Within HSE06, O vacancy in BaV2TeO8 (P21/c) (site 4e at 0.37 0.54 0.95) is found to have a transition level above valence band (+2/+1) of 2.38 eV and a transition level below conduction band (+2/+1) of 1.50 eV.
Within r²SCAN shifted to the HSE06 gap, Pb(OH)Cl (Pnma) is found to have a refractive index at long wavelengths of 2.05, an electronic permittivity of 4.21, a refractive index at 589 nm of 2.11, a birefringence at long wavelengths of 0.053, a birefringence at 589 nm of 0.064 and a Abbe number of 23.
Within r2SCAN, the lithium vanadium oxide LiV2O4 (Fd-3m) is found to have a net magnetic moment of 0.43 μB/atom.
Within r²SCAN+rVV10, Al1 In11 Mn1 Sb24 Sn6 Zn5 (P1) is found to have a volume of 32.8 Å³/atom.